Task: estimate the DFT (r2SCAN) result for PtCrHfO6 [P42nm, no. 102].
Answer: modulus of rigidity (G) 94.2 GPa, Young's modulus 250 GPa, ν 0.33, density 8.76 g cm⁻³, bulk modulus 240 GPa and universal anisotropy index A^U 2.1

Q: What does DFT (r2SCAN) give for Sc2ZrC2 [R-3m]?
A: The dip position in the reflection spectrum is 580 nm and the dip reflectivity R_dip is 33 %.